Computed values

We ran DFT-r2SCAN on Y₂O₃ in Pmma, no. 51 and found that its enthalpy of formation is -3.76 eV atom⁻¹. When Y2O3 (Ia-3) is measured, the formation enthalpy is -440 kcal/mol (298 K).
When KFeO2 in P41212 is calculated with r2SCAN+U, the density ρ is 3.26 g/cc.
We ran DFT-HSE06 on half-Heusler HfCoBi and found that its calculated minimum direct energy gap is 1.94 eV.
When ScInBi₂O₆ in R3, no. 146 is calculated with DFT-r2SCAN, the directionally averaged hole effective mass (harmonic mean) is 3.227 m0.
We ran PET-OMAD-S (machine-learned potential) on ordered Sn₀.₅Ge₂.₅V₂ in I-4, no. 82 and found that its lowest zone-center optical phonon frequency (negative if imaginary) is -107.2 cm^-1.
We ran DFT (LDA) on Mo₂GaC MAX phase and found that its TD-DFT optical penetration depth δ_p at λ = 30.4 nm is 9.8 nm, its TD-DFT optical penetration depth δ_p at λ = 58.4 nm is 8.5 nm, its TD-DFT reflectivity R at λ = 30.4 nm is 1.51 % and its TD-DFT reflectivity R at λ = 58.4 nm is 18.1 %.
We ran DFT-PBE on PaFe₂Si₂ in I4/mmm, no. 139 and found that its enthalpy of formation is -0.69 eV atom⁻¹.
When ZrNi₂Si₂ in I4/mmm, no. 139 is calculated with LDA (VWN), the electronic DOS in a window of about ±0.2 eV centered on the Fermi energy is 0.583 states/eV per atom.
We ran PBE+D4 on GaAl₃PSb₃ in Amm2, no. 38 and found that its volume is 26.6 Å³/atom.
When a 2D sheet of Sb₂Se₃ in Pnma, no. 62 (1 layer) is calculated with PBEsol+D3, the cleavage energy E_cl is 0.70 J m⁻².
We ran DFT-r2SCAN on K₅AlO₄ in Pmmn, no. 59 (no spin) and found that its density ρ is 2.51 g/cc and its energy of cohesion is 3.75 eV atom⁻¹.
We ran PBEsol, Reuss's bound at 300 K on NbOs3 in P63/mmc and found that its B_R (300 K, PBEsol) is 340 GPa.